Crystal, Space group, Functional, Result
SrScAlTeSe3, Aem2, PET-OMAD-S (machine-learned potential), unit-cell volume (28 atoms) 796.5 Å³; volume per atom 28.45 Å³
β-lithium phosphate, #31, r2SCAN, unit-cell volume (Z = 2) 153.4 Å³; volume per atom 9.590 Å³
Hf2Sc3Sb3, #193, r2SCAN+rVV10, unit-cell volume 354.9 Å³; number of atoms in the cell 16; volume per atom 22.18 Å³
Ag2GaAlS4, I-4, PBEsol, unit-cell volume (16 atoms) 332.7 Å³
CuLiF4, #65, r2SCAN, unit-cell volume (12 atoms) 124.0 Å³
Al3NiPt2TiHf2, #38, PET-OMat-S (machine-learned potential), unit-cell volume (18 atoms) 296.6 Å³; volume per atom 16.48 Å³
Ge7S3Se4, #160, PBEsol, "unit-cell volume (hexagonal axes, 42 atoms) 872.6 Å³"
Ag5IrSc6, #65, PET-OMAD-S (machine-learned potential), unit-cell volume 448.9 Å³; number of formula units Z 2
TiSiC2, #186, PBEsol, unit-cell volume 92.66 Å³; number of atoms in the cell 8
Bi3Te2Se2, #12, PET-OMAD-S (machine-learned potential), unit-cell volume (14 atoms) 445.0 Å³
BiCaBaBr, #166, PET-OMAD-S (machine-learned potential), unit-cell volume (hexagonal axes) 921.9 Å³; number of formula units Z 6; volume per atom 38.41 Å³
Ba2Cs2Cl3Br3, #115, PBE, unit-cell volume 467.6 Å³; number of formula units Z 1
SnPtMg2, #123, PET-MAD-S 1.6 (machine-learned potential), unit-cell volume (Z = 1) 76.86 Å³
AlAu2Y, #225, PET-MAD-S 1.6 (machine-learned potential), unit-cell volume 315.1 Å³; number of formula units Z 4; volume per atom 19.70 Å³
PbSnAt4, P2/m, r2SCAN+rVV10, unit-cell volume (Z = 1) 261.8 Å³
MgHfHg6, P-6m2, PET-OMat-S (machine-learned potential), unit-cell volume (8 atoms) 177.6 Å³
TiNb3S5Se3, P3m1, optPBE-vdW, unit-cell volume (12 atoms) 256.3 Å³
Fe11NaO16, #8, r2SCAN+U, unit-cell volume (Z = 2) 614.9 Å³
zinc-blende cadmium sulfide, -, PBEsol, unit-cell volume 198.6 Å³; number of atoms in the cell 8; volume per atom 24.83 Å³
V2HfN3, #187, PBEsol, unit-cell volume 112.3 Å³; number of atoms in the cell 12
Ge3N4 (germanium nitride), #220, PET-MAD-S 1.6 (machine-learned potential), unit-cell volume (Z = 4) 314.6 Å³; volume per atom 11.24 Å³
Ta2MnMg2O8, #15, PBE+U, unit-cell volume (Z = 4) 613.1 Å³
Mo6CrNb, #123, PBEsol, unit-cell volume 121.0 Å³; number of atoms in the cell 8; volume per atom 15.12 Å³
NbSn8Hf7F48, #139, r2SCAN0, unit-cell volume 2682 Å³; number of formula units Z 2